When cubic intermetallic Sc₃Rh₄In [Im-3m, no. 229] is calculated with r²SCAN, the cell volume V is 261.8 Å³, the number of atoms in the cell is 16 and the volume per atom is 16.36 Å³.
We ran r²SCAN on hexagonal Er₃CuAl₃Si₂ (erbium copper aluminum silicide) [P-62m, no. 189] and found that its cell volume V is 166.9 Å³ and its number of formula units Z is 1.
We ran MACE-MPA-0 (machine-learned potential) on tetragonal Ba₂SnTiO₆ (barium tin titanium oxide) [P4/mmm, no. 123] and found that its cell volume V (Z = 1) is 138.4 Å³.
We ran r²SCAN on orthorhombic intermetallic SrIrCo [Imma, no. 74] and found that its cell volume V (12 atoms) is 223.2 Å³.
When B1 MgO is calculated with PBEsol+U, the cell volume V is 74.81 Å³ and the number of atoms in the cell is 8.
We ran r²SCAN on tetragonal YB₄ (yttrium boride) [P4/mbm, no. 127] and found that its cell volume V (20 atoms) is 202.8 Å³ and its volume per atom is 10.14 Å³.
When tetragonal intermetallic Y₄Au₃Cd [P4/mmm, no. 123] is calculated with HSE, the cell volume V (Z = 1) is 191.5 Å³.
When Ge4SSe3 [Pm] is calculated with rev-vdW-DF2, the cell volume V (8 atoms) is 182.6 Å³.
We ran r²SCAN on cubic intermetallic LiTaOsPb [F-43m, no. 216] and found that its cell volume V (Z = 4) is 263.2 Å³.
We ran r²SCAN+rVV10 on hexagonal Ba₂KPCl₂ [P6₃/mmc, no. 194] and found that its cell volume V is 407.8 Å³ and its number of atoms in the cell is 12.
When tetragonal intermetallic Hf₂Au₃ [P4/nmm, no. 129] is calculated with MACE-MPA-0 (machine-learned potential), the cell volume V is 189.3 Å³ and the number of formula units Z is 2.
When Sc3InN4 [P4/mmm] is calculated with PET-OMAD-S (machine-learned potential), the cell volume V is 92.13 Å³ and the number of formula units Z is 1.
When tetragonal Mg₂YSi₂ (magnesium yttrium silicide) [P4/mmm, no. 123] is calculated with PET-MAD-S 1.6 (machine-learned potential), the cell volume V is 99.78 Å³, the number of atoms in the cell is 5 and the volume per atom is 19.96 Å³.
We ran r²SCAN-L on tetragonal intermetallic Sc₄AgAl₃ [I4/mmm, no. 139] and found that its cell volume V is 310.9 Å³ and its number of formula units Z is 2.
When BiSb [F-43m] is calculated with MACE-MPA-0 (machine-learned potential), the cell volume V is 369.3 Å³ and the number of atoms in the cell is 8.
When monoclinic GdNO₅H₂ [P2₁, no. 4] is calculated with PBE+D3, the cell volume V is 182.5 Å³ and the number of atoms in the cell is 18.
We ran PBE0 on iridarsenite (IrAs₂) and found that its cell volume V is 208.2 Å³, its number of atoms in the cell is 12 and its volume per atom is 17.35 Å³.
We ran rev-vdW-DF2 on monoclinic Pd₂AuTe₆ (palladium gold telluride) [C2/m, no. 12] and found that its cell volume V (Z = 2) is 453.6 Å³.
We ran LDA on Cu3Au-type PtNi₃ and found that its cell volume V (4 atoms) is 45.37 Å³.
When monoclinic intermetallic Ti₂Rh₂ZnGa [C2/m, no. 12] is calculated with GGA-PBEsol, the cell volume V is 177.0 Å³ and the number of atoms in the cell is 12.
When tetragonal Sn₈S₃Se₄Te [P4/mmm, no. 123] is calculated with SCAN, the cell volume V is 427.0 Å³, the number of atoms in the cell is 16 and the volume per atom is 26.69 Å³.
When monoclinic LiKIBr [Cm, no. 8] is calculated with PET-MAD-S 1.6 (machine-learned potential), the cell volume V (8 atoms) is 248.3 Å³.
When orthorhombic Ta₂O₅ (tantalum oxide) [Cmmm, no. 65] is calculated with r²SCAN, the cell volume V (Z = 2) is 193.0 Å³.
When Sr3Ge2O4Te3 [R3m] is calculated with r²SCAN+rVV10, the cell volume V (hexagonal axes) is 826.6 Å³, the number of atoms in the cell is 36 and the volume per atom is 22.96 Å³.
We ran r²SCAN on monoclinic HgCu₂GeSe₃Te [Cm, no. 8] and found that its cell volume V (16 atoms) is 392.9 Å³.
When LiCoNi3Si3 [R3] is calculated with GGA-PBE, the cell volume V (hexagonal axes) is 265.0 Å³, the number of formula units Z is 3 and the volume per atom is 11.04 Å³.
When trigonal Al₂In₄N₅Sb [P3m1, no. 156] is calculated with PET-MAD-S 1.6 (machine-learned potential), the cell volume V is 194.9 Å³ and the number of formula units Z is 1.
When monoclinic Ba₂CaSnTe₄ (barium calcium tin telluride) [P2/m, no. 10] is calculated with LDA, the cell volume V (8 atoms) is 282.6 Å³ and the volume per atom is 35.32 Å³.
We ran r²SCAN on cubic Co₄N (cobalt nitride) [Pm-3m, no. 221] and found that its cell volume V (Z = 1) is 50.83 Å³ and its volume per atom is 10.17 Å³.
We ran r²SCAN on cubic Pd [Fm-3m, no. 225] and found that its cell volume V (4 atoms) is 59.63 Å³.
When 2H-WSe2 [P63/mmc] is calculated with rVV10, the cell volume V is 128.3 Å³ and the number of formula units Z is 2.
When Ba2V3O9 [P21] is calculated with r²SCAN+U, the cell volume V is 418.3 Å³ and the number of formula units Z is 2.